Calculated properties

| Formula | Symmetry | Case | experiment | Functional | Remark | Result |
|---|---|---|---|---|---|---|
| Ca2MnRhO6 | P21/m | - | - | r2SCAN+U | - | rms vibrational amplitude of Rh in the a direction at 298 K 0.054 angstrom; r.m.s. amplitude of vibration of rhodium parallel to the b axis at 298 K 0.050 angstrom; square root of the c-axis mean-square displacement (MSD) of Rh at 298 K 0.052 angstrom; rms vibrational amplitude of O in the a direction at 298 K 0.077 angstrom; r.m.s. amplitude of vibration of oxygen parallel to the b axis at 298 K 0.078 angstrom; square root of the c-axis mean-square displacement (MSD) of O at 298 K 0.080 angstrom |
| BaAuSn₂ | Cmcm, no. 63 | - | - | DFT (r2SCAN) | - | absorptive part of the interband relative permittivity at 3 eV 13; absorptive part of the interband relative permittivity at 5 eV 5.4 |
| C54 TiSi₂ | Fddd, no. 70 | single aluminum impurity atom | - | DFT (r2SCAN) | it replaces Si; with a chemical potential of 0.0 eV for the replaced atom | heat of solution ΔH_sol from the pure element 0.38 eV |
| Ca₄AgAuO₆ | C2/m, no. 12 | 1 + 1 superlattice | - | SevenNet-l3i5 (machine-learned potential) | - | formation energy -2.0 eV per atom |
| TiAl₃ | I4/mmm, no. 139 | - | TiAl3 (γ, I4/mmm): formation enthalpy = -142.3 kJ/mol | DFT (r2SCAN) | - | formation energy -0.4 eV per atom |
| Pr₃Sn | Pm3̄m, no. 221 | - | - | DFT (r2SCAN) | - | shear modulus μ 24.7 GPa; elastic modulus 63.2 GPa; Poisson's ratio σ 0.28; crystallographic density D_x 7.23 g/cc; B 47.4 GPa; universal elastic anisotropy index 0.37 |
| Ta₂NbGa | P4/mmm, no. 123 | - | - | DFT (r2SCAN) | - | V_zz(Ta) -4.40 ×10²¹ V/m²; electric field gradient asymmetry η at the tantalum nucleus 0.00; modulus of the tantalum nuclear quadrupole coupling e²Qq/h 337 MHz; highest NQR transition frequency for Ta 72.3 MHz; V_zz(Nb) 5.37 ×10²¹ V/m²; electric field gradient asymmetry η at the niobium nucleus 0.00 |
| ordered Ga₀.₇₅Al₀.₂₅N | Cm, no. 8 | Mg_Ga center, site 2a at 0.25 0 0.58, in the growth that favours it most | - | r2SCAN with HSE06 band edges | further charges may be stable | formation energy (charge 0, Fermi level at VBM) 2.00 eV; formation energy (charge -1, Fermi level at VBM) 2.59 eV |
| InGa3N4 | P-43m | (210) surface | - | DFT (r2SCAN) | may be polar | surface formation energy 2.3 J/m2 |
| ScTa₂Ru(100) | Immm, no. 71 | 9.5 Å film | - | DFT (LDA) | - | N(E) within ~0.2 eV of E_F 1.066 states/eV per atom |
| Mn₄ScN₅ | Immm, no. 71 | - | - | DFT-PBEsol | - | magnetic moment 0.0 μB per atom |
| TiSiC2 | Pmn21 | - | - | mBEEF | doubtful: it includes the strain energy of another functional's geometry | formation energy -0.2 eV per atom |
| CaYIr | C2/m, no. 12 | - | - | DFT (r2SCAN) | - | lightness (L*) 74; CIE a* 4; b* 0.00; C* 4 |
| BiCuO₂ | P2₁/m, no. 11 | V_Bi center | - | hybrid DFT (HSE06) | further charges may be stable | (-/2-) CTL above the VBM 0.35 eV; (-/2-) CTL below the CBM 1.48 eV; (2-/3-) CTL above the VBM 0.59 eV; (2-/3-) CTL below the CBM 1.24 eV |
| rock-salt ThN(001) | - | 7.7 Å film | ThN (Fm-3m): work function = 3.1 eV | hybrid DFT (HSE06) | - | electron work function 2.1 eV |
| Ca₂IrPt₃Ge₄ | P4̄m2, no. 115 | - | - | DFT (r2SCAN) | - | lightness (L*) 81; CIE a* -5; b* 10; C* 12 |
| La₂Pt₃Ga₄Al | P4̄m2, no. 115 | - | - | DFT (r2SCAN) | - | modulus of the aluminum nuclear quadrupole coupling e²Qq/h 6.40 MHz; highest NQR transition frequency for Al 1.92 MHz |
| largely disordered BeW gate on HfSiO₄, with 2 interfacial O atoms per nm² | - | - | - | r2SCAN with HSE06 band edges | a learned potential made the glass; doubtful | Schottky barrier to the valence band 4.452 eV |
| Ba₂H₃Br | P3̄m1, no. 164 | - | - | DFT (LDA) | - | lowest zone-centre optic mode frequency (negative when imaginary) 74.00 1/cm; direction-averaged optical dielectric constant 4.831; zero-frequency electronic refractive index (directional average) 2.198; linear birefringence (e-ray index minus o-ray index) -0.151 |
| ordered GaP₀.₅As₀.₅ | Cm, no. 8 | +2% biaxial strain in the (010) plane | GaP0.5As0.5 (alloy, F-43m): smallest direct gap = 2.04 eV (polycrystal, 1e+17 carriers per cm³, 300 K, electroreflectance) | evGW0@r2SCAN | - | computed lowest direct band-gap energy E_dir 1.876 eV |
| Im-3m Mo(110) on P42/mbc SeO2(100) | - | - | - | r2SCAN+rVV10 | this method failed a lab check: work of separation | separation work 4.42 J/m2 |
| K₂MoO₂(P₂O₇) | C2/c, no. 15 | - | - | DFT (r2SCAN) | - | root-mean-square displacement of K along one axis at 0 K 0.065 angstrom; root-mean-square displacement of Mo along one axis at 0 K 0.038 angstrom; root-mean-square displacement of P along one axis at 0 K 0.044 angstrom; root-mean-square displacement of O along one axis at 0 K 0.064 angstrom |
| Fr₃NpCl₆ | C2/m, no. 12 | - | - | r2SCAN+U | - | magnitude of the spin contribution to the neptunium magnetic moment in the presence of SOC 3.57 μ_B; spin contribution to the total magnetic moment with SOC 3.88 μB per formula unit |
| Ag₃Rh(PO₄)₂ | C2/m, no. 12 | p-type carriers | - | HSE06 + spin-orbit coupling | - | Seebeck coefficient (1e+18 cm⁻³ doping, 300 K) 658 uV/K; Seebeck coefficient (1e+19 cm⁻³ doping, 300 K) 460 uV/K; Seebeck coefficient (1e+20 cm⁻³ doping, 300 K) 265 uV/K; Seebeck coefficient (1e+21 cm⁻³ doping, 300 K) 102 uV/K |
| huntite-type HoAl₃(BO₃)₄ | - | n-type carriers | - | hybrid DFT (HSE06) | - | maximum power factor per unit relaxation time (PF/τ) at 300 K 13 ×10¹⁰ W/(m K² s); maximum power factor per unit relaxation time (PF/τ) at 600 K 20 ×10¹⁰ W/(m K² s); maximum power factor per unit relaxation time (PF/τ) at 900 K 20 ×10¹⁰ W/(m K² s) |
| MnPdCu₁₄ | Amm2, no. 38 | - | - | DFT (r2SCAN) | - | average Bader volume per Mn atom 10.8 Å3; average Bader volume per Pd atom 15.8 Å3; average Bader volume per Cu atom 11.7 Å3 |
| Hf₆ZrTiN₂ | I4/mmm, no. 139 | - | - | SG4 | - | N(E) within ~0.4 eV of E_F 0.901 states/eV per atom |
| FeAsS | P2₁/c, no. 14 | F_S center | - | r2SCAN with HSE06 band edges | - | zero-phonon line for electron capture in charge state +1 0.81 eV; Franck–Condon shift for electron capture at charge +1 0.19 eV; ⟨ħω⟩ (e⁻ capture, initial q = +1) 37 meV; lower limit on the Huang–Rhys factor for electron capture by a center of charge +1 5.1; classical CC-diagram barrier to nonradiative electron trapping by a defect of charge +1 0.51 eV; peak photon energy emitted if electron capture by the +1 charge state is radiative 0.62 eV |
| hafnium lanthanum silicon oxynitride glass (Hf₀.₅La₀.₃₉Si₀.₁₁O₀.₇₇₅N₀.₆₈₇) | - | - | - | r2SCAN+rVV10 | a learned potential made the glass | mass density ρ_m 7.64 g/cc |
| LuNiPb | P6₃mc, no. 186 | at 8 GPa | - | DFT (r2SCAN) | - | cell parameter a 4.415 angstrom; cell length c 6.742 angstrom; crystallographic density D_x 12.86 g/cc; mean NN distance 2.684 angstrom; smallest first-neighbour distance of lead 2.599 angstrom; distance from Pb to its farthest first-shell neighbor 3.115 angstrom |
| YCu2GaGe | P4/nmm | - | - | DFT (r2SCAN) | - | real permittivity ε′ at 633 nm 0.98; imaginary part of the dielectric function at 633 nm 13 |
| Ag₃CdI₃ | C2/m, no. 12 | - | - | r2SCAN+rVV10 | - | formation energy -0.1 eV per atom |